DFT results

Cs2La2PaSe6 (C2/m)
functional: r2SCAN+rVV10
F$_{vib}$ including zero-point energy at 50 K: 18 meV atom⁻¹
F$_{vib}$ including zero-point energy at 100 K: 11 meV atom⁻¹
F$_{vib}$ including zero-point energy at 200 K: -19 meV atom⁻¹
F$_{vib}$ including zero-point energy at 298 K: -60 meV atom⁻¹
F$_{vib}$ including zero-point energy at 600 K: -231 meV atom⁻¹
F$_{vib}$ including zero-point energy at 1000 K: -517 meV atom⁻¹

ZnMnTi2O6 (R3)
functional: r2SCAN+U
m*$_{DOS}$ (electrons): 13 m₀
effective conduction band density of states (300 K): 1.2e+21 cm^-3
energy separation to the next conduction band of the same spin: 0.01 eV
m$_h$: 5.6 m₀
valence-band density-of-states effective mass: 6.5 m₀
300 K effective density of valence-band states N$_V$: 4.2e+20 cm^-3

CsUOSe$_2$ (P2$_1$/m, no. 11)
functional: r2SCAN+rVV10
electron band mass: 24.00 m₀

AgZrSe$_2$ (P$\bar{3}$m1, no. 164)
functional: HISS
wavenumber of the lowest-lying optical phonon at the Brillouin zone centre (negative if imaginary): 49.74 cm^-1

PaAt$_4$ (C2/m, no. 12)
functional: HSE
theoretical band gap: 2.6 eV

ordered In$_{0.25}$Al$_{0.75}$P (Amm2, no. 38)
functional: PET-OMat-S (machine-learned potential)
volume per atom: 22 Å³ per atom

Ti$_3$PdNi$_2$ (P4/mmm, no. 123)
functional: r²SCAN
a-axis length: 2.880 Å
c lattice constant: 10.14 Å
crystal density: 7.255 g/cm^3
mean nearest-neighbour distance: 2.608 Å
min. internuclear distance: 2.530 Å

Sn3Si5 (I-42m)
functional: DFT-LDA
volume per atom: 25 Å³ per atom

Pr4Ga2O9 (P21/c), interstitial O, in the growth that favours it most
functional: r2SCAN with HSE06 band edges
defect formation energy of the 0 charge state for E$_F$ at the valence band edge: 1.55 eV
defect formation energy of the -1 charge state for E$_F$ at the valence band edge: 3.96 eV
defect formation energy of the -2 charge state for E$_F$ at the valence band edge: 5.88 eV

PdVF$_6$ (P$\bar{1}$, no. 2), T = 300 K
functional: r2SCAN+U
median mean free path (MFP) of heat-conducting phonons: 26 nm
median group speed of heat-conducting phonon modes: 2.9 km/s
median lifetime of the phonons responsible for heat conduction: 8.7 ps

ordered SrSb$_{0.5}$As$_{2.5}$ (Cm, no. 8)
functional: vdW-DF2
E$_{form}$: -0.6 eV/atom

KNiPO$_4$ (Pna2$_1$, no. 33)
functional: r2SCAN+U shifted to the HSE06 gap
refractive index along the a axis at 589 nm: 1.62
RI at 589 nm (along b): 1.63
refractive index along the c axis at 589 nm: 1.65

Sr$_2$Pt$_3$Zn$_6$ (P$\bar{6}$2m, no. 189)
functional: r²SCAN
shortest Pt–Zn bond length: 2.53 Å
shortest Zn–Zn distance: 2.53 Å
shortest Sr–Pt bond length: 3.21 Å

IrPd$_7$ (Fm$\bar{3}$m, no. 225), neutral Ir-site vacancy, Ir-rich environment, 32 atoms per supercell
functional: HSE
remark: doubtful: it includes the strain energy of another functional's geometry
defect formation enthalpy ΔH$_f$: 1.1 eV

V5CuFe4 (P4/mmm)
functional: SevenNet-l3i5 (machine-learned potential)
remark: doubtful: it relaxed to a cell whose proportions differ from the given one's by over 8%
elastic modulus C$_{44}$: 45.46 GPa
ν$_H$: 0.394
longitudinal acoustic velocity (polycrystalline average): 5.445 km/s
polycrystalline transverse sound velocity: 2.273 km/s
θ$_D$ from elastic constants: 332.5 K

BaLa$_2$O$_2$ (P$\bar{3}$m1, no. 164)
functional: r²SCAN
largest atomic magnetic moment: 0.21 Bohr magnetons
saturation magnetisation μ_0M_s: 0.00 T
magnitude of the spin polarization at the Fermi level: 0.00 %
energetic preference for ferromagnetism over the lowest-lying alternative ordering: -20 meV per magnetic atom